First-principles data

- CaMg6MnO8 (P4/mmm): r²SCAN+U energy above hull 75 meV/atom, density 3.75 g/cm³
- triclinic C4H10K2O12P4Zn2 (No. 2): r²SCAN+rVV10 energy above hull 26 meV/atom, cohesive energy 4.60 eV/atom, density 2.61 g/cm³